Formula	Space group	Theory	Remark	Result
indium selenide InSe3	P1	r2SCAN and r2SCAN+rVV10	signs depend on the cell's orientation	ions' part of the Pockels coefficient (r11) 1.46 pm/V; ions' part of the Pockels coefficient (r22) -1.69 pm/V; ions' part of the Pockels coefficient (r21) -2.32 pm/V; ions' part of the Pockels coefficient (r42) 1.48 pm/V; ions' part of the Pockels coefficient (r32) -2.42 pm/V; ions' part of the Pockels coefficient (r23) 0.71 pm/V
NaCaAlF6	P321	r2SCAN meta-GGA	signs depend on the cell's orientation	ions' part of the Pockels coefficient (r11) -0.90 pm/V; ions' part of the Pockels coefficient (r41) -0.11 pm/V
magnesium zinc oxide MgZnO2	P3m1	r2SCAN meta-GGA	signs depend on the cell's orientation	ions' part of the Pockels coefficient (r13) -1.02 pm/V; ions' part of the Pockels coefficient (r51) -0.84 pm/V; ions' part of the Pockels coefficient (r22) -0.27 pm/V; ions' part of the Pockels coefficient (r33) -1.03 pm/V
Sm3Si6N11	P4bm	r2SCAN meta-GGA	signs depend on the cell's orientation	ions' part of the Pockels coefficient (r13) -1.32 pm/V; ions' part of the Pockels coefficient (r33) -1.62 pm/V; ions' part of the Pockels coefficient (r51) -0.01 pm/V
LiSrB3S6	Cc	r2SCAN meta-GGA	signs depend on the cell's orientation	ions' part of the Pockels coefficient (r62) -0.39 pm/V; ions' part of the Pockels coefficient (r51) -0.70 pm/V; ions' part of the Pockels coefficient (r21) -0.12 pm/V; ions' part of the Pockels coefficient (r11) 0.09 pm/V; ions' part of the Pockels coefficient (r31) -0.67 pm/V; ions' part of the Pockels coefficient (r42) 0.16 pm/V
TeO3	P6322	r2SCAN meta-GGA	signs depend on the cell's orientation	ions' part of the Pockels coefficient (r41) 0.41 pm/V
BaGaAlO4	C2	r2SCAN meta-GGA	signs depend on the cell's orientation	ions' part of the Pockels coefficient (r32) -1.77 pm/V; ions' part of the Pockels coefficient (r43) -1.43 pm/V; ions' part of the Pockels coefficient (r61) 0.99 pm/V; ions' part of the Pockels coefficient (r22) -1.36 pm/V; ions' part of the Pockels coefficient (r52) 0.75 pm/V; ions' part of the Pockels coefficient (r41) 0.72 pm/V
hafnium titanium oxide HfTiO4	P1	r2SCAN meta-GGA	signs depend on the cell's orientation	ions' part of the Pockels coefficient (r22) 3.37 pm/V; ions' part of the Pockels coefficient (r43) 1.48 pm/V; ions' part of the Pockels coefficient (r32) 1.37 pm/V; ions' part of the Pockels coefficient (r61) 1.48 pm/V; ions' part of the Pockels coefficient (r12) 1.48 pm/V; ions' part of the Pockels coefficient (r11) 1.16 pm/V
Mg4Se3S	Pmn21	r2SCAN and r2SCAN+rVV10	signs depend on the cell's orientation	ions' part of the Pockels coefficient (r33) -1.41 pm/V; ions' part of the Pockels coefficient (r13) 0.49 pm/V; ions' part of the Pockels coefficient (r23) 0.49 pm/V; ions' part of the Pockels coefficient (r42) 0.42 pm/V; ions' part of the Pockels coefficient (r51) 0.41 pm/V